Computed values

Within r2SCAN+U, Mn3O5(OH) [Pmn21] is found to have a conventional cell volume (20 atoms) of 178.2 Å³.

α1-chromium(II) pyrophosphate was studied in r2SCAN+U, where its conventional cell volume (Z = 12) equals 1573 Å³ and its volume per atom equals 11.92 Å³.

Within PET-OMAD-S (machine-learned potential), Ta₂Mo₅ intermetallic [C2/m, no. 12] is found to have a conventional cell volume of 222.7 Å³ and a number of formula units Z of 2.

Within r2SCAN+D3(BJ), CGeSi [I4̄m2, no. 119] is found to have a conventional cell volume of 165.8 Å³ and a number of atoms in the cell of 12.

SrPd2Bi [Pna21] was studied in r2SCAN meta-GGA, where its conventional cell volume (Z = 4) equals 378.3 Å³.

Within r2SCAN meta-GGA, C₂FeNb₄S₄ [P2/m, no. 10] is found to have a conventional cell volume of 164.7 Å³ and a number of formula units Z of 1.

Within r2SCAN meta-GGA, CuHK₂Mn₂Se₄ [Aem2, no. 39] is found to have a conventional cell volume (40 atoms) of 936.4 Å³ and a volume per atom of 23.41 Å³.

Within HSE06 hybrid DFT, Mn3Pb [Fm-3m] (remark: not the ground state) is found to have a conventional cell volume (16 atoms) of 321.4 Å³.

vanadium tin germanide (V₃SnGe₅) [C2, no. 5] was studied in PET-OMat-S (machine-learned potential), where its conventional cell volume equals 283.1 Å³ and its number of formula units Z equals 2.

Within r2SCAN+U, lithium molybdenum oxide (Li₄Mo₅O₁₀) [P1̄, no. 2] is found to have a conventional cell volume of 205.2 Å³, a number of atoms in the cell of 19 and a volume per atom of 10.80 Å³.

Within vdW-DF-cx, rubidium iron molybdate (RbFeMo₂O₈) [P3̄m1, no. 164] is found to have a conventional cell volume of 209.0 Å³, a number of formula units Z of 1 and a volume per atom of 17.42 Å³.

manganese zirconium nitride (MnZr₃N₅) [C2/m, no. 12] was studied in r2SCAN meta-GGA, where its conventional cell volume equals 416.9 Å³ and its number of formula units Z equals 4.